Q: What does HSE06 give for CdGa2P4H4 [No. 82]?
A: The unit cell volume is 393.1 Å³, the number of formula units Z is 2 and the volume per atom is 17.87 Å³.

Q: What does r2SCAN give for L12 TaCo3 [Pm-3m]?
A: The unit cell volume is 46.74 Å³ and the number of atoms in the cell is 4.

Q: What does PBEsol give for Pd2In [No. 62]?
A: The unit cell volume (12 atoms) is 194.1 Å³ and the volume per atom is 16.17 Å³.

Q: What does PBE give for TmIr2PtB [No. 123]?
A: The unit cell volume is 75.70 Å³, the number of formula units Z is 1 and the volume per atom is 15.14 Å³.